First-principles data

Within r2SCAN, the Zr-Ni-Zn compound ZrNi4Zn (F-43m, cubic) is found to have a mean linear thermal expansion (1000 K) of 11.6 ppm/K and a mean linear thermal expansion (1300 K) of 11.7 ppm/K.
Within r²SCAN+rVV10, In3Te4 (R-3m) is found to have a mean linear thermal expansion (100 K) of 18.0 ppm/K, a mean linear thermal expansion (200 K) of 19.6 ppm/K, a mean linear thermal expansion (300 K) of 19.9 ppm/K, a mean linear thermal expansion (400 K) of 20.0 ppm/K and a mean linear thermal expansion (500 K) of 20.0 ppm/K.
Within r2SCAN, the gallium aluminum nitride GaAlN2 (Pmc21, orthorhombic) is found to have a mean linear thermal expansion (100 K) of 0.5 ppm/K, a mean linear thermal expansion (200 K) of 2.0 ppm/K, a mean linear thermal expansion (300 K) of 3.4 ppm/K, a mean linear thermal expansion (400 K) of 4.3 ppm/K, a mean linear thermal expansion (500 K) of 4.9 ppm/K and a mean linear thermal expansion (700 K) of 5.4 ppm/K.
Within r2SCAN, FeSi-type RuGe is found to have a mean linear thermal expansion (100 K) of 4.3 ppm/K, a mean linear thermal expansion (200 K) of 6.4 ppm/K, a mean linear thermal expansion (300 K) of 6.9 ppm/K, a mean linear thermal expansion (400 K) of 7.2 ppm/K, a mean linear thermal expansion (500 K) of 7.3 ppm/K and a mean linear thermal expansion (700 K) of 7.4 ppm/K.
the barium gold sulfide BaAu2S2 (I41/amd, tetragonal) was studied in r²SCAN+rVV10, where its mean linear thermal expansion (1000 K) equals 9.7 ppm/K.
L12 Pd3Sn (Pm-3m) was studied in r2SCAN, where its mean linear thermal expansion (1000 K) equals 14.8 ppm/K.
the titanium arsenide TiAs (P63/mmc, hexagonal) was studied in r2SCAN, where its mean linear thermal expansion (100 K) equals 5.0 ppm/K, its mean linear thermal expansion (200 K) equals 8.5 ppm/K, its mean linear thermal expansion (300 K) equals 9.6 ppm/K, its mean linear thermal expansion (400 K) equals 10.0 ppm/K, its mean linear thermal expansion (500 K) equals 10.3 ppm/K and its mean linear thermal expansion (700 K) equals 10.6 ppm/K.
Within r2SCAN, tetragonal CrB (I41/amd, tetragonal) is found to have a mean linear thermal expansion (100 K) of 1.6 ppm/K, a mean linear thermal expansion (200 K) of 4.7 ppm/K, a mean linear thermal expansion (300 K) of 6.6 ppm/K, a mean linear thermal expansion (400 K) of 7.8 ppm/K, a mean linear thermal expansion (500 K) of 8.5 ppm/K and a mean linear thermal expansion (700 K) of 9.3 ppm/K. Experiment gives CrB (Cmcm) a linear thermal expansion coefficient of 12.15 10⁻⁶/K (298 K).
BaZn2(BO3)2 (P212121, orthorhombic) was studied in r2SCAN, where its mean linear thermal expansion (100 K) equals 3.9 ppm/K, its mean linear thermal expansion (200 K) equals 6.5 ppm/K, its mean linear thermal expansion (300 K) equals 7.6 ppm/K, its mean linear thermal expansion (400 K) equals 8.3 ppm/K, its mean linear thermal expansion (500 K) equals 8.7 ppm/K and its mean linear thermal expansion (700 K) equals 9.2 ppm/K.
Within r2SCAN, the calcium manganese germanide CaMnGe (P4/nmm, tetragonal) is found to have a mean linear thermal expansion (1000 K) of 14.7 ppm/K.
the gallium aluminum antimonide GaAl3Sb4 (P-43m, cubic) was studied in r²SCAN+rVV10, where its mean linear thermal expansion (1000 K) equals 5.7 ppm/K and its mean linear thermal expansion (1300 K) equals 5.7 ppm/K.